orthorhombic Cu1 Mg3 Rh2 in #65; r²SCAN+rVV10; cell volume V: 175.6 Å³; number of formula units Z: 2; volume per atom: 14.63 Å³
orthorhombic B1 O3 Y1 in #62; DFT (r2SCAN); cell volume V (Z = 4): 229.0 Å³; volume per atom: 11.45 Å³
cubic Pt1 S2 in #227; hybrid DFT (HSE06); cell volume V: 994.1 Å³; number of formula units Z: 16
monoclinic In1 O4 Rb2 Sc1 in #10; hybrid DFT (HSE06); cell volume V (8 atoms): 120.7 Å³
tetragonal As2 Ga2 In1 P1 in #119; PET-OMAD-S (machine-learned potential); cell volume V (Z = 2): 282.4 Å³
orthorhombic Ag4 Ca1 La1 in #44; hybrid DFT (HSE06); cell volume V: 293.6 Å³; number of formula units Z: 2; volume per atom: 24.47 Å³
tetragonal Cd1 Hg4 Te5 in #119; DFT-PBE; cell volume V (20 atoms): 735.5 Å³
ZrIr2Ni in P4/mmm; BEEF-vdW; cell volume V (Z = 1): 60.57 Å³
cubic Nb1 O6 Rb2 Ta1 in #225; MACE-MPA-0 (machine-learned potential); cell volume V: 546.2 Å³; number of formula units Z: 4
monoclinic Na2 O3 Ru1 in #12; DFT-PBE; cell volume V (Z = 4): 277.4 Å³
ZnGeAs2 in P-42c; hybrid DFT (HSE06); cell volume V: 364.0 Å³; number of formula units Z: 4; volume per atom: 22.75 Å³
rhombohedral Bi2 Ca3 Te6 in #166; r²SCAN+rVV10; cell volume V (hexagonal axes): 1105 Å³; number of atoms in the cell: 33